PBEsol run on triclinic SrVSbO6 (space group P1) finished: onset of strong absorption (10 per μm) = 2.479 eV, reflectance at 589 nm = 20.32 %, refractive index at 589 nm = 2.633, extinction coefficient at 589 nm = 0.142, refractive index at 193 nm = 1.834
r2SCAN run on hexagonal Zr4Al3C6 (space group P63/mmc) finished: permittivity at 633 nm (ε1) = 11, permittivity at 633 nm (ε2) = 6.2
r²SCAN + SOC run on catangasite (Ca3Ga3TaSi2O14), p-type conduction (remark: The holes are so heavy that they may hop rather than move in bands, which the calculation assumes) finished: Seebeck coefficient at 600 K (doping 1e+18 per cm³) = 858 μV/K, Seebeck coefficient at 600 K (doping 1e+19 per cm³) = 660 μV/K, Seebeck coefficient at 600 K (doping 1e+20 per cm³) = 461 μV/K, Seebeck coefficient at 600 K (doping 1e+21 per cm³) = 262 μV/K
HSE06 + SOC run on CuPt-ordered GaAlAs2 (space group R3m) finished: undoped Seebeck coefficient (900 K) = -499 μV/K
r²SCAN+rVV10 run on Ag2MnSnSe4 (space group Pmn21) finished: distance to the next valence band of its spin = 0.06 eV
r²SCAN with hybrid band edges run on amorphous Hf0.9Si0.1O2 on Ge7Sn (remark: a learned potential made the glass; this method failed its lab check) finished: electron barrier = 3.35 eV, hole barrier = 3.111 eV
r2SCAN run on orthorhombic Fe6RhPt5 (space group Immm) finished: plasma frequency = 6.09 eV, rms Fermi velocity = 5.08 ×10⁵ m/s, resistivity times mean free path = 8.63 ×10⁻¹⁶ Ω m², lowest plasma frequency = 5.92 eV, highest plasma frequency = 6.23 eV, resistivity times mean free path along best axis = 7.67 ×10⁻¹⁶ Ω m²
HLE17 run on K2Sb2TeSe3 (space group P1) (remark: doubtful) finished: hole mass (harmonic mean over directions) = 1.953 m_e
r2SCAN run on tetragonal Ho2Cu2In (space group P4/mbm) finished: interband ε2 (0.5 eV) = 54, interband ε2 (0.75 eV) = 31, interband ε2 (1 eV) = 36, interband ε2 (1.25 eV) = 29, interband ε2 (1.5 eV) = 19, interband ε2 (2 eV) = 16
PBEsol run on ScIn2GaN4 (space group P3m1) finished: lowest optical phonon at the zone centre (negative if imaginary) = 64.65 cm⁻¹, mean lattice thermal conductivity at 300 K = 48.81 W/(m K), lattice thermal conductivity across the c axis at 300 K = 57.10 W/(m K), lattice thermal conductivity along the c axis at 300 K = 32.21 W/(m K), mean lattice thermal conductivity at 300 K with a single isotope of each element = 49.56 W/(m K)
r2SCAN run on Ca5Rh2Zn5 (space group C2/m) finished: volume = 23.3 Å³/atom
r²SCAN+rVV10 run on tetragonal Y5SbTe4 (space group I4/mmm) finished: mean Bader basin volume (Y) = 17.4 Å³, mean Bader basin volume (Sb) = 41.7 Å³, mean Bader basin volume (Te) = 40.8 Å³